Simulation summary

Within r2SCAN+rVV10, cubic MgCd3S4 [P-43m] (temperature: 300 K) is found to have a median phonon MFP for thermal transport of 130 nm, a median speed of heat-carrying phonons of 2.1 km/s and a τ_median of heat-conducting phonons of 62 ps. Within r²SCAN, double perovskite Sr2CaTeO6 (temperature: 300 K) is found to have a median phonon MFP for thermal transport of 27 nm, a median speed of heat-carrying phonons of 3.2 km/s and a τ_median of heat-conducting phonons of 8.9 ps. Within r2SCAN+U, orthorhombic Sr2Mn2O5 [Pbam] (temperature: 600 K) is found to have a median phonon MFP for thermal transport of 8.6 nm, a median speed of heat-carrying phonons of 3.3 km/s and a τ_median of heat-conducting phonons of 2.4 ps. Within r²SCAN, rhombohedral VFe4AlSi2 [R-3m] (temperature: 300 K) is found to have a median phonon MFP for thermal transport of 42 nm, a median speed of heat-carrying phonons of 3.7 km/s and a τ_median of heat-conducting phonons of 14 ps. Within r²SCAN, α-Ce2S3 [Pnma] (temperature: 300 K) is found to have a median phonon MFP for thermal transport of 19 nm, a median speed of heat-carrying phonons of 2.4 km/s and a τ_median of heat-conducting phonons of 7.7 ps. rhombohedral GaSb3(PO4)6 [R3] (temperature: 600 K) was studied in r²SCAN, where its median phonon MFP for thermal transport equals 6.1 nm, its median speed of heat-carrying phonons equals 3.2 km/s and its τ_median of heat-conducting phonons equals 2.0 ps. Within r2SCAN+rVV10, triclinic Be2(BO3)(OH)·H2O [P1] (temperature: 300 K) is found to have a median phonon MFP for thermal transport of 15 nm, a median speed of heat-carrying phonons of 4.4 km/s and a τ_median of heat-conducting phonons of 3.3 ps. hcp Co [P6_3/mmc] (temperature: 600 K) was studied in r²SCAN, where its median phonon MFP for thermal transport equals 4.6 nm, its median speed of heat-carrying phonons equals 2.7 km/s and its τ_median of heat-conducting phonons equals 1.6 ps. triclinic SmBO3 [P-1] (temperature: 300 K) was studied in r²SCAN, where its median phonon MFP for thermal transport equals 20 nm, its median speed of heat-carrying phonons equals 2.8 km/s and its τ_median of heat-conducting phonons equals 6.1 ps. monoclinic BiRuSe [P2_1/c] (temperature: 600 K) was studied in r²SCAN, where its median phonon MFP for thermal transport equals 55 nm, its median speed of heat-carrying phonons equals 2.4 km/s and its τ_median of heat-conducting phonons equals 20 ps. orthorhombic Ba2Sc2O5 [Ima2] (temperature: 300 K) was studied in r²SCAN, where its median phonon MFP for thermal transport equals 45 nm, its median speed of heat-carrying phonons equals 2.9 km/s and its τ_median of heat-conducting phonons equals 15 ps. Within r2SCAN+U, tetragonal Mg30NiFeO32 [P4/mmm] (temperature: 300 K) is found to have a median phonon MFP for thermal transport of 210 nm, a median speed of heat-carrying phonons of 6.0 km/s and a τ_median of heat-conducting phonons of 36 ps.